Q: What does PBEsol give for HfZrSi2 (space group P2_1/c)?
A: The cell volume (16 atoms) is 271.6 Å³.

Task: estimate the PBEsol result for Pt2Zn2Ge (space group P-3m1).
Answer: cell volume (Z = 1) 80.35 Å³

Q: What does r2SCAN give for TiTa2V3C3 (space group P3m1)?
A: The cell volume (9 atoms) is 109.8 Å³.

Q: What does r2SCAN give for RhIr2O6 (space group P321)?
A: The cell volume is 280.0 Å³, the number of atoms in the cell is 27 and the volume per atom is 10.37 Å³.

Q: What does MACE-MPA-0 (machine-learned potential) give for Sn2STe (space group P4/mmm)?
A: The cell volume is 116.5 Å³, the number of formula units Z is 1 and the volume per atom is 29.13 Å³.

Q: What does HSE06 give for K3NaW2O8 (space group C2/c)?
A: The cell volume is 996.2 Å³, the number of formula units Z is 4 and the volume per atom is 17.79 Å³.

Q: What does rev-vdW-DF2 give for AgSb2AlSe5 (space group P3m1)?
A: The cell volume is 213.4 Å³, the number of formula units Z is 1 and the volume per atom is 23.71 Å³.

Task: estimate the PET-MAD-S 1.6 (machine-learned potential) result for perovskite KMgF3 (space group Pm-3m).
Answer: cell volume 62.82 Å³, number of atoms in the cell 5 and volume per atom 12.56 Å³

Q: What does r2SCAN give for Li12O4ICl3 (space group Im-3m)?
A: The cell volume is 484.8 Å³ and the number of formula units Z is 2.

Q: What does PBE+D3(BJ) give for Sb8Te9 (space group R-3m)?
A: The cell volume (hexagonal axes, Z = 3) is 1590 Å³.

Q: What does PBEsol give for ilmenite TiFeO3 (space group R-3)?
A: The cell volume (hexagonal axes) is 303.2 Å³, the number of formula units Z is 6 and the volume per atom is 10.11 Å³.

Task: estimate the r²SCAN+rVV10 result for ScIn3S6 (space group I4_1/amd).
Answer: cell volume 1873 Å³ and number of formula units Z 8

Q: What does r2SCAN give for BiO2 (space group Fm-3m)?
A: The cell volume (12 atoms) is 162.6 Å³.

Q: What does LDA give for Hf3TiB8 (space group P6/mmm)?
A: The cell volume is 111.0 Å³ and the number of atoms in the cell is 12.

Q: What does rev-vdW-DF2 give for WMoS3Se (space group Pm)?
A: The cell volume is 111.2 Å³, the number of formula units Z is 1 and the volume per atom is 18.54 Å³.

Q: What does HSE06 give for RbCdBr3 (space group P63/mmc)?
A: The cell volume is 352.2 Å³ and the number of atoms in the cell is 10.

Task: estimate the PBEsol result for Cs2BiGaGeSe3 (space group P-1).
Answer: cell volume 560.5 Å³ and number of atoms in the cell 16

Q: What does rev-vdW-DF2 give for NdOBr (space group P4/nmm)?
A: The cell volume is 120.1 Å³ and the number of formula units Z is 2.

Q: What does LDA give for Sn3C2 (space group R3m)?
A: The cell volume (hexagonal axes) is 572.1 Å³, the number of formula units Z is 6 and the volume per atom is 19.07 Å³.

Task: estimate the Stillinger-Weber (force field) result for Zn2Hg3STe4 (space group Cm).
Answer: cell volume 591.6 Å³ and number of atoms in the cell 20

Task: estimate the vdW-DF-cx result for Na2In2GeS6 (space group Cc).
Answer: cell volume (Z = 4) 1110 Å³

Q: What does r2SCAN give for YbZn3O4 (space group Cmmm)?
A: The cell volume (Z = 2) is 176.0 Å³.

Task: estimate the OFR2 result for Bi4As3Se (space group Pm).
Answer: cell volume (8 atoms) 218.2 Å³

Task: estimate the PBEsol result for BiCuO2 (space group P6_3/mmc).
Answer: cell volume (8 atoms) 136.5 Å³ and volume per atom 17.06 Å³